We ran r²SCAN on L12 NbZn3 [Pm-3m] and found that its elastic constant (C11) is 216 GPa, its elastic constant (C12) is 96.9 GPa and its elastic constant (C44) is 99.1 GPa. We ran r2SCAN+U on MgFeV(P2O7)2 [No. 1] and found that its elastic constant (C44) is 41.8 GPa, its elastic constant (C55) is 56.8 GPa, its elastic constant (C66) is 40.3 GPa, its elastic constant (C14) is 11.0 GPa, its elastic constant (C15) is 20.5 GPa and its elastic constant (C16) is 8.5 GPa. When C6H9IS3 [No. 2] is calculated with r2SCAN+rVV10, the elastic constant (C11) is 16.4 GPa, the elastic constant (C12) is 10.0 GPa, the elastic constant (C13) is 9.3 GPa, the elastic constant (C22) is 12.4 GPa, the elastic constant (C23) is 6.9 GPa and the elastic constant (C33) is 21.0 GPa. We ran r²SCAN on Mg4Zn2Ga5 [P2/m] and found that its elastic constant (C46) is -0.9 GPa. We ran r²SCAN on Sc2Zn2Al [P4/mbm] and found that its elastic constant (C11) is 151 GPa, its elastic constant (C12) is 34.0 GPa, its elastic constant (C13) is 79.3 GPa, its elastic constant (C33) is 84.8 GPa, its elastic constant (C44) is 75.8 GPa and its elastic constant (C66) is 57.2 GPa. When the lanthanum iron silver nitride La2FeAgN [No. 123] is calculated with r²SCAN, the elastic constant (C11) is 147 GPa, the elastic constant (C12) is 47.9 GPa, the elastic constant (C13) is 45.7 GPa, the elastic constant (C33) is 219 GPa, the elastic constant (C44) is 33.8 GPa and the elastic constant (C66) is 20.2 GPa. When the scandium zirconium molybdenum carbide ScZrMo2C3 [No. 8] is calculated with r²SCAN, the elastic constant (C11) is 387 GPa, the elastic constant (C12) is 119 GPa, the elastic constant (C13) is 131 GPa, the elastic constant (C22) is 383 GPa, the elastic constant (C23) is 107 GPa and the elastic constant (C33) is 305 GPa. When ZrTiN [Pmmn] is calculated with r²SCAN, the elastic constant (C11) is 326 GPa, the elastic constant (C12) is 102 GPa, the elastic constant (C13) is 71.2 GPa, the elastic constant (C22) is 385 GPa, the elastic constant (C23) is 120 GPa and the elastic constant (C33) is 215 GPa. We ran r2SCAN+rVV10 on the lithium beryllium iodide Li2BeI4 [No. 121] and found that its elastic constant (C11) is 18.9 GPa, its elastic constant (C12) is 7.6 GPa, its elastic constant (C13) is 13.7 GPa, its elastic constant (C33) is 22.5 GPa, its elastic constant (C44) is 9.5 GPa and its elastic constant (C66) is 5.6 GPa. We ran r²SCAN on the lanthanum copper sulfide LaCu3S3 [No. 148] and found that its elastic constant (C11) is 132 GPa, its elastic constant (C12) is 50.9 GPa, its elastic constant (C13) is 48.7 GPa, its elastic constant (C33) is 150 GPa, its elastic constant (C44) is 24.2 GPa and its elastic constant (C14) is 0.8 GPa. When the yttrium chromium platinum germanide Y2CrPt4Ge3 [No. 115] is calculated with r²SCAN, the elastic constant (C11) is 183 GPa, the elastic constant (C12) is 92.6 GPa, the elastic constant (C13) is 137 GPa, the elastic constant (C33) is 199 GPa, the elastic constant (C44) is 41.4 GPa and the elastic constant (C66) is 4.0 GPa. We ran r²SCAN on ScIn2Al intermetallic [No. 123] and found that its elastic constant (C11) is 133 GPa, its elastic constant (C12) is 42.2 GPa, its elastic constant (C13) is 43.8 GPa, its elastic constant (C33) is 132 GPa, its elastic constant (C44) is 37.5 GPa and its elastic constant (C66) is 36.8 GPa. When the copper chromium selenide CuCr4Se8 [No. 216] is calculated with r²SCAN, the elastic constant (C11) is 88.2 GPa, the elastic constant (C12) is 42.1 GPa and the elastic constant (C44) is 28.0 GPa. We ran r2SCAN+U on CaCr2(P2O7)2 [P1] and found that its elastic constant (C45) is -3.4 GPa, its elastic constant (C46) is 8.7 GPa and its elastic constant (C56) is -3.4 GPa. We ran r2SCAN+rVV10 on monoclinic InSe and found that its elastic constant (C44) is 17.7 GPa, its elastic constant (C55) is 27.2 GPa, its elastic constant (C66) is 25.1 GPa, its elastic constant (C15) is 0.3 GPa, its elastic constant (C25) is -14.0 GPa and its elastic constant (C35) is 7.6 GPa. When C4H4AgN3O2 [No. 29] is calculated with r2SCAN+rVV10, the elastic constant (C11) is 21.2 GPa, the elastic constant (C12) is 14.6 GPa, the elastic constant (C13) is 24.0 GPa, the elastic constant (C22) is 117 GPa, the elastic constant (C23) is 23.4 GPa and the elastic constant (C33) is 40.0 GPa. When the silver chromium telluride AgCrTe4 [No. 10] is calculated with r2SCAN+rVV10, the elastic constant (C44) is 19.2 GPa, the elastic constant (C55) is 26.5 GPa, the elastic constant (C66) is 23.3 GPa, the elastic constant (C15) is 4.1 GPa, the elastic constant (C25) is -16.8 GPa and the elastic constant (C35) is 4.0 GPa. We ran r²SCAN on the zinc hafnium fluoride Zn2HfF8 [No. 12] and found that its elastic constant (C46) is 2.2 GPa. When the magnesium manganese telluride Mg3MnTe4 [No. 31] is calculated with r2SCAN+rVV10, the elastic constant (C44) is 10.6 GPa, the elastic constant (C55) is 10.7 GPa and the elastic constant (C66) is 12.0 GPa. When C15H14N2O [P-1] is calculated with r2SCAN+rVV10, the elastic constant (C24) is -0.6 GPa, the elastic constant (C25) is 0.4 GPa, the elastic constant (C26) is -2.9 GPa, the elastic constant (C34) is 1.0 GPa, the elastic constant (C35) is -4.5 GPa and the elastic constant (C36) is -0.7 GPa. When the strontium cobalt oxide SrCo2O4 [No. 11] is calculated with r2SCAN+U, the elastic constant (C11) is 364 GPa, the elastic constant (C12) is 76.7 GPa, the elastic constant (C13) is 110 GPa, the elastic constant (C22) is 357 GPa, the elastic constant (C23) is 76.1 GPa and the elastic constant (C33) is 283 GPa. When C18H48GeSi4 [No. 146] is calculated with r2SCAN+rVV10, the elastic constant (C15) is 0.8 GPa. We ran r²SCAN on the cadmium zinc oxide Cd5ZnO6 [No. 12] and found that its elastic constant (C46) is -3.4 GPa. When SrAgAuZn2 intermetallic [No. 44] is calculated with r²SCAN, the elastic constant (C11) is 79.8 GPa, the elastic constant (C12) is 46.9 GPa, the elastic constant (C13) is 61.1 GPa, the elastic constant (C22) is 78.9 GPa, the elastic constant (C23) is 61.5 GPa and the elastic constant (C33) is 92.1 GPa.